[DFT (r2SCAN)] SmIr2Si2 (space group I4/mmm, no. 139): mean linear thermal expansion at 300 K = 7.0 ppm/K, mean linear thermal expansion from 300 to 1000 K = 7.5 ppm/K, fully quasi harmonic thermal expansion at 300 K = 7.3 ppm/K, mean Gruneisen parameter at 300 K = 1.67, thermal pressure at 300 K = 3.7 MPa/K, zero point swelling = 0.35 % of volume
[DFT (r2SCAN)] niobium tin carbide MAX phase (space group P6_3/mmc, no. 194): mean linear thermal expansion at 300 K = 7.6 ppm/K, mean linear thermal expansion from 300 to 1000 K = 8.3 ppm/K, fully quasi harmonic thermal expansion at 300 K = 8.0 ppm/K, mean Gruneisen parameter at 300 K = 1.70, thermal pressure at 300 K = 3.8 MPa/K, zero point swelling = 0.43 % of volume [experiment: linear thermal expansion coefficient 7.8 10⁻⁶/K (211 MAX phase, polycrystal, dilatometry)]